First-principles data

Within r²SCAN with HSE06 band edges, a film of LaCu<sub>2</sub> on Ge (110) (remark: this method failed its lab check) is found to have an electron barrier of 0.56 eV and a hole barrier of 0.09 eV.